DFT results

Task: estimate the SevenNet-l3i5 (machine-learned potential) result for Co3NiPt4 (space group P1).
Answer: cell volume (8 atoms) 107.2 Å³

Task: estimate the SevenNet-l3i5 (machine-learned potential) result for B33 HfNi.
Answer: cell volume 129.5 Å³, number of formula units Z 4 and volume per atom 16.19 Å³

Q: What does r²SCAN+U give for NpV2PoO8 (space group Cm)?
A: The cell volume (Z = 2) is 344.2 Å³.

Q: What does PBEsol give for antifluorite Na2S (space group Fm-3m)?
A: The cell volume (12 atoms) is 273.7 Å³.

Task: estimate the MACE-MPA-0+D3(BJ) (machine-learned potential) result for Cl3 Rb1 (space group R-3m).
Answer: cell volume (hexagonal axes, Z = 3) 533.6 Å³

Task: estimate the r2SCAN result for Ge1 Ni3 Re2 (space group P-3m1).
Answer: cell volume 151.6 Å³ and number of formula units Z 2

Q: What does r2SCAN give for Al4 Ir3 Rh1 (space group P2/m)?
A: The cell volume (8 atoms) is 110.3 Å³ and the volume per atom is 13.79 Å³.

Q: What does SCAN give for L12 MgAg3 (space group Pm-3m)?
A: The cell volume (4 atoms) is 68.29 Å³.

Task: estimate the r2SCAN result for Ga1 Nb3 O24 P6 (space group R3).
Answer: cell volume (hexagonal axes) 1424 Å³ and number of formula units Z 3

Task: estimate the r2SCAN result for As1 Na1 Zn1 (space group P4/nmm).
Answer: cell volume (6 atoms) 121.0 Å³

Q: What does N12 give for Ca2 F1 H3 (space group Pmc21)?
A: The cell volume is 141.9 Å³, the number of atoms in the cell is 12 and the volume per atom is 11.83 Å³.

Task: estimate the RPBE result for gahnite (ZnAl2O4).
Answer: cell volume 560.0 Å³, number of formula units Z 8 and volume per atom 10.00 Å³

Q: What does r2SCAN give for Y2CoGe (space group Amm2)?
A: The cell volume (8 atoms) is 170.9 Å³.

Q: What does MACE-MPA-0 (machine-learned potential) give for ordered MgS0.6Se0.4 (space group R3m)?
A: The cell volume (hexagonal axes) is 745.6 Å³ and the number of atoms in the cell is 30.

Q: What does SevenNet-0 (machine-learned potential) give for S3 Y2 (space group R-3c)?
A: The cell volume (hexagonal axes) is 770.5 Å³ and the number of formula units Z is 6.

Q: What does vdW-DF3-opt1 give for Al1 In6 Sb7 (space group R3)?
A: The cell volume (hexagonal axes, 42 atoms) is 1429 Å³.

Q: What does OFR2 give for Rh1 Sc1 Ti1 (space group P-62m)?
A: The cell volume is 159.7 Å³ and the number of formula units Z is 3.

Q: What does PBEsol give for C1 La2 N2 O2 (space group P-3m1)?
A: The cell volume is 113.5 Å³ and the number of formula units Z is 1.

Q: What does r²SCAN+rVV10 give for Bi3 P1 Sr6 (space group P21/c)?
A: The cell volume (20 atoms) is 797.0 Å³ and the volume per atom is 39.85 Å³.

Q: What does PET-OMat-S (machine-learned potential) give for Au2 La1 Rh1 (space group I4/mmm)?
A: The cell volume (8 atoms) is 161.2 Å³.

Task: estimate the r²SCAN+rVV10 result for Hg2SiF6 (space group P-1).
Answer: cell volume 128.4 Å³, number of formula units Z 1 and volume per atom 14.27 Å³

Q: What does r2SCAN give for Al5 Cu3 Ru2 (space group P4/mmm)?
A: The cell volume (10 atoms) is 131.1 Å³ and the volume per atom is 13.11 Å³.

Task: estimate the r2SCAN result for Co2 Si7 U3 (space group Cmmm).
Answer: cell volume 392.9 Å³, number of formula units Z 2 and volume per atom 16.37 Å³

Task: estimate the r²SCAN+U+rVV10 result for alpha-V2O5 (space group Pmmn).
Answer: cell volume (Z = 2) 172.9 Å³

Task: estimate the LDA result for Cd4TaNbN6 (space group C2).
Answer: cell volume 344.9 Å³ and number of formula units Z 2

Task: estimate the r2SCAN result for Sr3CaPt4Ga2 (space group C2).
Answer: cell volume 461.6 Å³ and number of formula units Z 2

Q: What does EAM (force field) give for Ag2 Cu2 Pd1 (space group Amm2)?
A: The cell volume is 294.8 Å³ and the number of formula units Z is 4.

Q: What does vdW-DF3-opt1 give for Sc2Pd3ZnSi4 (space group P-4m2)?
A: The cell volume is 158.9 Å³ and the number of formula units Z is 1.

Task: estimate the PBE result for Si3 W2 (space group Fmmm).
Answer: cell volume (Z = 4) 295.2 Å³

Task: estimate the r²SCAN+rVV10 result for spinel CoCr2O4 (space group Fd-3m).
Answer: cell volume 570.1 Å³, number of atoms in the cell 56 and volume per atom 10.18 Å³

Task: estimate the r2SCAN result for Mo1 O2 Sc1 (space group P-1).
Answer: cell volume (Z = 18) 890.6 Å³

Task: estimate the r²SCAN+rVV10 result for Ge2 Ni2 Sr1 (space group I4/mmm).
Answer: cell volume 175.4 Å³ and number of formula units Z 2